Q: What does r2SCAN give for chromium tetraphosphide in C2/c?
A: The principal EFG component Vzz at the Cr site is 7.02 ×10²¹ V/m², the Cr quadrupolar asymmetry parameter ηQ is 0.09, the absolute value of the nuclear quadrupole coupling constant of chromium is 25.5 MHz and the max. NQR freq. (Cr) is 12.7 MHz.

Task: estimate the r²SCAN with HSE06 band edges result for a Zr-for-Tm substitution in TmAcWO₆ in P312 (remark: further charges may be stable).
Answer: zero-phonon line energy E_ZPL for capture of a hole by the defect with charge 0 3.61 eV, relaxation energy for hole capture in charge state 0 1.08 eV, average vibrational quantum for hole capture by a center of charge 0 73 meV, S (Huang–Rhys, lower bound) for h⁺ capture at q = 0 14.8, classical energy barrier for hole capture by multiphonon emission at charge 0 1.48 eV and vertical emission energy for radiative hole capture by the 0 state 2.53 eV

Task: estimate the r²SCAN with HSE06's shift result for a-Te-Ge-S (35 at.% Ge and 13 at.% S, balance Te) (remark: a learned potential made the glass).
Answer: refractive index at a wavelength of 1550 nm 3.904

Q: What does HSE06 give for FePb in P6/mmm?
A: The minimum optical phonon frequency ω_min at the Γ point (imaginary modes negative) is 46.71 1/cm.

Q: What does HSE06 give for ordered PbS₀.₂Se₀.₈ in C2/m (+1% (001) biaxial strain)?
A: The mean atomic volume is 29 Å^3/atom.

Q: What does HSE06 give for interstitial Co in amorphous HfO2 (mean over sites) (remark: this method missed its lab check; a learned potential made the glass)?
A: The ε_vert(+3→+2) − E_VBM is 2.47 eV, the E_CBM − ε_vert(+3→+2) is 3.18 eV, the ε_vert(+2→+1) − E_VBM is 4.55 eV and the E_CBM − ε_vert(+2→+1) is 1.10 eV.

Task: estimate the r²SCAN+U+rVV10 result for KTl₂VCl₅ in Immm.
Answer: energy offset ΔE to the next same-spin valence band 0.00 eV

Task: estimate the r2SCAN result for PtCu₆Zn in P4/mmm.
Answer: shear elastic modulus 56.6 GPa, elastic modulus (E) 153 GPa, negative ratio of transverse to axial strain 0.35, crystallographic density Dx 10.9 g/cm³, bulk modulus 169 GPa and universal elastic anisotropy index 1.7

Task: estimate the r²SCAN+rVV10 result for cubic platinum(100) deposited on monoclinic InGa₃N₄(010) [wurtzite (11-20)].
Answer: shortest interfacial contact distance 2.04 Å and interfacial dipole shift 1.18 eV

Task: estimate the r2SCAN result for the MnPtAl(0001) surface in P6₃/mmc.
Answer: E_vac − EF 3.8 eV

Q: What does r2SCAN give for TaAu₂ in I4/mmm?
A: The compression modulus is 175 GPa.

Task: estimate the r2SCAN result for thorite (thorium silicate).
Answer: phonon free energy Fph(50 K) 79 meV atom⁻¹, phonon free energy Fph(100 K) 78 meV atom⁻¹, phonon free energy Fph(200 K) 70 meV atom⁻¹, phonon free energy Fph(298 K) 55 meV atom⁻¹, phonon free energy Fph(600 K) -25 meV atom⁻¹ and phonon free energy Fph(1000 K) -183 meV atom⁻¹

Q: What does AM05 give for cubic rubidium borohydride in F-43m?
A: The mean atomic volume is 14 Å^3/atom.

Task: estimate the HSE06 result for Sr2Cu3AgTe4 in C222 (remark: doubtful: the cell and its end members may not have kept one structure).
Answer: mixing enthalpy with respect to I4/mmm SrAg₂Te₂ and I4/mmm SrCu₂Te₂ 14.53 meV atom⁻¹

Q: What does r²SCAN with HSE06 band edges give for the Ni interstitial in rhombohedral barium titanate (under the most favorable growth conditions for the defect) (remark: further charges may be stable)?
A: The defect formation energy of the 0 charge state for EF at the valence band edge is 4.83 eV.

Q: What does r²SCAN+rVV10 give for thallium tetrachloroaurate in C2/c (remark: without LO-TO splitting)?
A: The maximum zone-center phonon frequency (no LO-TO splitting) is 354 1/cm.

Q: What does r2SCAN give for Rb₂KAgF₆ in I4/m?
A: The principal EFG component Vzz at the Rb site is -3.86 ×10²¹ V/m², the Rb quadrupolar asymmetry parameter ηQ is 0.00, the absolute value of the nuclear quadrupole coupling constant of rubidium is 12.4 MHz, the max. NQR freq. (Rb) is 6.22 MHz, the principal EFG component Vzz at the K site is 0.30 ×10²¹ V/m² and the K quadrupolar asymmetry parameter ηQ is 0.01.

Task: estimate the r²SCAN + SOC result for holes in HoNiBi in F-43m (remark: The undoped crystal's own electrons and holes change the coefficient by 10 μV/K or more up to 10¹⁸ per cm³ at 300 K, up to 10¹⁹ at 600 K and up to 10²⁰ at 900 K, and the second set's often at heavier doping and lower temperature too. Those values, of which some even have their sign reversed, hang on the gap, and on giving electrons and holes the same relaxation time. In the DFT code and without spin-orbit coupling, HSE06 gives these bands a gap of 0.30 eV).
Answer: thermoelectric power (TEP) at 300 K with doping of 1e+18 per cubic centimetre 347 uV/K, thermoelectric power (TEP) at 300 K with doping of 1e+19 per cubic centimetre 248 uV/K, thermoelectric power (TEP) at 300 K with doping of 1e+20 per cubic centimetre 94 uV/K and thermoelectric power (TEP) at 300 K with doping of 1e+21 per cubic centimetre 27 uV/K

Q: What does M11-L give for GeSi3 in P2/m?
A: The computed min. direct gap is 0.984 eV.

Q: What does r2SCAN give for Pd3In2Se2 in R-3m?
A: The shear elastic modulus is 22.6 GPa, the elastic modulus (E) is 61.7 GPa, the negative ratio of transverse to axial strain is 0.36, the crystallographic density Dx is 8.45 g/cm³, the bulk modulus is 74.5 GPa and the universal elastic anisotropy index is 1.4.

As measured, unstrained TiO2 (anatase, I41/amd) has a smallest direct gap of 3.5 eV.
Q: What does HSE06 give for anatase titanium dioxide (uniaxial strain ∥ [001]: +1.6%)?
A: The computed min. direct gap is 4.054 eV, the ΔE vs. the undeformed cell is 1.022 meV atom⁻¹ and the uniaxial stress (+ tensile, − compressive) is 2.048 GPa.

Task: estimate the r²SCAN with HSE06's shift result for a-Te-Ge-P-Si (26 at.% Ge, 14 at.% P and 7 at.% Si, balance Te) (remark: a learned potential made the glass; this method failed a lab check: Tauc gap, between like materials).
Answer: computed optical gap E_opt from Tauc extrapolation 0.553 eV

Q: What does HSE06 give for Ba₃Ir₂O₉ in P-3m1?
A: The computed minimum direct energy gap is 2.03 eV.

Task: estimate the r²SCAN+rVV10 result for Fr2RbAsI6 in Fm-3m.
Answer: average Bader volume of Fr 51.4 Å3, average Bader volume of Rb 26.2 Å3, average Bader volume of As 17.7 Å3 and average Bader volume of I 54.7 Å3

Task: estimate the r²SCAN+U+rVV10 result for K2Mn3Br2Cl6 in R-3m.
Answer: conduction-band density-of-states effective mass 6.6 mₑ, effective density of states in the conduction band at 300 K 4.3e+20 cm⁻³, splitting between the lowest CB and the next like-spin CB 0.01 eV, mh* 2.5 mₑ, effective hole mass for density of states calculations 9.2 mₑ and valence band effective density of states Nv at 300 K 7e+20 cm⁻³

Q: What does r2SCAN give for Y₅Au₄In in P4/mmm?
A: The DOS at EF with SOC is 0.54 per eV per atom.

Q: What does r2SCAN give for YMgAuGa in F-43m?
A: The reflectance dip wavelength is 670 nm and the reflectance at the dip is 55 %.

Task: estimate the Meep, on r²SCAN result for Ca₃In in P6₃/m.
Answer: polarization extinction ratio (PER) of the wire grid at 365 nm 12.7 dB and wire-grid polarizer transmittance at 365 nm 56 %

Q: What does r²SCAN+rVV10 give for Ni₂MnS₆ in C2/m?
A: The enthalpy of formation is -0.5 eV per atom.

Q: What does r2SCAN give for CaYPt2 in P4/mmm?
A: The principal EFG component Vzz at the Ca site is -0.31 ×10²¹ V/m², the Ca quadrupolar asymmetry parameter ηQ is 0.00, the absolute value of the nuclear quadrupole coupling constant of calcium is 0.303 MHz, the max. NQR freq. (Ca) is 0.065 MHz, the principal EFG component Vzz at the Y site is 1.49 ×10²¹ V/m² and the Y quadrupolar asymmetry parameter ηQ is 0.00.

Task: estimate the r2SCAN result for Ba₂PuTiO₆ in Fm-3m.
Answer: enthalpy of formation -3.4 eV per atom

Task: estimate the r²SCAN+rVV10 with HSE06 band edges result for In2Se3-tet/molybdenum ditelluride bilayer (remark: this method failed a lab check: barrier for holes).
Answer: valence-band edge of the bottom layer above that of the top layer 0.370 eV